Computed values

Ti5Co8Cu2In5 (I4/m, no. 87) by r²SCAN -> conventional cell volume 570.4 Å³, number of atoms in the cell 40